Simulation summary

rev-vdW-DF2 predicts that TiNb₃S₈ (space group P-3m1) has a cell volume V (Z = 1) of 227.5 Å³.
DFT-PBEsol predicts that InGaSTe (space group Ima2) has a unit cell volume of 413.1 Å³ and a number of formula units Z of 4.
DFT (r2SCAN) gives CaIn3Ge4 (space group P2/c) a cell volume (80 atoms) of 1978 Å³.
MS-PBEl predicts that ScCo₂NiC (space group P4/mmm) has a unit cell volume (5 atoms) of 55.36 Å³ and a volume per atom of 11.07 Å³.